Computed values

Cu6AlSi(010) surface (Pmm2, #25) by r2SCAN meta-GGA → E_surf 1.4 J/m2
Hf8Bi (I4/mmm, #139) by r2SCAN meta-GGA → average net Bader charge per Hf atom 0.19 e, average net Bader charge per Bi atom -1.37 e
V3Mo5 (P4/mmm, #123) by GGA-PBEsol → mean density of states in a window of roughly ±0.2 eV centred on EF 0.573 states/eV per atom, GH 103.9 GPa, Young's modulus (Voigt–Reuss–Hill average) 274.3 GPa, elastic stiffness constant C11 457.5 GPa, elastic stiffness constant C12 147.3 GPa, elastic stiffness constant C13 154.5 GPa
Hg2ZnTe3 (Cc, #9), La incorporated on the Hg sublattice (La_{Hg}), Wyckoff position 4a (0, 0.08, 0) by HSE06 hybrid DFT → (+1/0) donor level above the valence band 0.66 eV, donor ionization energy (+1/0) 0.00 eV